Within r²SCAN+rVV10, P63/mmc Cr2AlC(10-10) on F-43m AlAs(110) is found to have a smallest cross-interface atomic separation of 2.47 Å and a potential step due to the interface dipole of 0.11 eV.
Pm-3m TiTc (100)/P-3m1 SnS2 (0001) was studied in r²SCAN+rVV10, where its smallest cross-interface atomic separation equals 2.40 Å and its potential step due to the interface dipole equals -2.16 eV.
P63mc MoN (11-20)/P63/mmc InGaO3 (0001) was studied in r²SCAN+rVV10, where its smallest cross-interface atomic separation equals 2.04 Å and its potential step due to the interface dipole equals -0.12 eV.
Within r²SCAN+rVV10, R-3m NaInS2 (10-14)/Fd-3m C (100) is found to have a smallest cross-interface atomic separation of 1.71 Å.
R-3m SrSn2As2 (0001)/P-6m2 InSe (0001) was studied in r²SCAN+rVV10, where its smallest cross-interface atomic separation equals 3.81 Å and its potential step due to the interface dipole equals -0.51 eV.
Pa-3 PdSb2 (100)/I-4 BAsO4 (100) was studied in r²SCAN+rVV10, where its smallest cross-interface atomic separation equals 2.79 Å and its potential step due to the interface dipole equals -0.35 eV.
Within r²SCAN+rVV10, I4mm BaSrTi2O6 (110) [perovskite (100)]/Fd-3m MgAl2O4 (100), coincidence cell 2 is found to have a smallest cross-interface atomic separation of 1.77 Å.
P63mc MoN (11-20)/P-3m1 CaMg2As2 (0001) was studied in r²SCAN+rVV10, where its smallest cross-interface atomic separation equals 2.02 Å and its potential step due to the interface dipole equals 1.20 eV.
Within r²SCAN+rVV10, P21/c MoO2 (010)/C2/m In2Ge2O7 (110) is found to have a smallest cross-interface atomic separation of 1.87 Å and a potential step due to the interface dipole of 1.08 eV.
Within r²SCAN+rVV10, P4/nmm Ta2Se (001)/P2/c NiWO4 (010) is found to have a smallest cross-interface atomic separation of 3.20 Å and a potential step due to the interface dipole of -0.926 eV.
Within r²SCAN+rVV10, P63/mmc Ru (10-10)/Cmc21 Bi2GeO5 (110) is found to have a smallest cross-interface atomic separation of 2.05 Å and a potential step due to the interface dipole of 1.50 eV.
Fd-3m TiW (110) [bcc (110)]/Cmc21 HfGeTe4 (010) was studied in r²SCAN+rVV10, where its smallest cross-interface atomic separation equals 2.62 Å and its potential step due to the interface dipole equals 0.29 eV.